Simulation summary

TaRh(001) surface (space group Pmma, No. 51), 14.3 Å thick film / HSE06 / density of states within about 0.4 eV of the Fermi level: 0.702 states/eV per atom
Co2NiIn3 (space group P4/mmm, No. 123) / PBEsol+SOC / density of states within about 0.4 eV of the Fermi level: 0.743 states/eV per atom / largest spin moment on one atom: 0.634 μB / largest orbital moment on one atom, in size: 0.041 μB
Ca2PdPtGa4Sn2 (space group Amm2) / mBEEF / density of states within about 0.4 eV of the Fermi level: 0.349 states/eV per atom / energy of mixing from CaPdGa2Sn and CaPtGa2Sn in the I4mm structure: 0.552 meV/atom
HfNbS4 (space group P-3m1, No. 164), uniaxial [1-100] strain of +1.6% / HSE06 / density of states within about 0.4 eV of the Fermi level: 0.291 states/eV per atom
Y3Li4Ge4 (space group Immm, No. 71) / PBEsol / density of states within about 0.4 eV of the Fermi level: 0.246 states/eV per atom / shear modulus (Hill average): 52.30 GPa / Young's modulus (Hill average): 123.9 GPa / Poisson's ratio (Hill average): 0.185 / longitudinal speed of sound in a polycrystal: 5.279 km/s / transverse speed of sound in a polycrystal: 3.282 km/s
Mg2RhSi (space group P63/mmc, No. 194) / HSEsol (remark: doubtful) / density of states within about 0.4 eV of the Fermi level: 0.169 states/eV per atom
La8SbP3Te4 (space group R-3m, No. 166), neutral vacant Te site (site 2 of 2), 32-atom simulation cell / r2SCAN+SOC / density of states within about 0.4 eV of the Fermi level: 0.516 states/eV per atom
Y2Pt3PdGa2 (space group P3m1, No. 156) / PBEsol / density of states within about 0.4 eV of the Fermi level: 0.486 states/eV per atom
Zr3Sn (space group I-4, No. 82) / BEEF-vdW / density of states within about 0.4 eV of the Fermi level: 1.093 states/eV per atom
TiTaMoAl (space group P4mm, No. 99), Nb incorporated on the Ta sublattice, site fraction 1/8 / r2SCAN / density of states within about 0.4 eV of the Fermi level: 0.522 states/eV per atom
ZrCoSiGe (space group R3m, No. 160), As incorporated on the Si sublattice, doped with 25% arsenic / r2SCAN+SOC / density of states within about 0.4 eV of the Fermi level: 0.492 states/eV per atom
TaNb2Rh3 (space group P4/mmm, No. 123), neutral vacant Ta site, 24-atom simulation cell / LDA / density of states within about 0.4 eV of the Fermi level: 0.767 states/eV per atom
Sc8In2AlGa (space group Imm2, No. 44), biaxially strained by +4.5% in the (100) plane, cell otherwise fixed / r2SCAN / density of states within about 0.4 eV of the Fermi level: 1.109 states/eV per atom / energy relative to the unstrained cell: 40.97 meV/atom / mean in-plane stress, positive in tension: 5.887 GPa
Ag3AsO4 (space group P-43n), Al substituting for Ag, 16.7% Al / MVS (remark: doubtful: the average over energy may be far from the value at the Fermi level itself, and can even change the other way) / density of states within about 0.4 eV of the Fermi level: 0.272 states/eV per atom
MgSn5 (space group P-62m, No. 189), neutral vacant Sn site (next to 2 Mg and 10 Sn), 36-atom simulation cell / PBEsol (remark: doubtful) / density of states within about 0.4 eV of the Fermi level: 0.515 states/eV per atom
HfZrTaCu (space group I4/mmm, No. 139) / PBEsol / density of states within about 0.4 eV of the Fermi level: 0.940 states/eV per atom / shear modulus (Hill average): 38.27 GPa / Young's modulus (Hill average): 105.3 GPa / highest zone-centre vibration of the computed cell: 190.8 cm⁻¹ / Poisson's ratio (Hill average): 0.376 / longitudinal speed of sound in a polycrystal: 4.050 km/s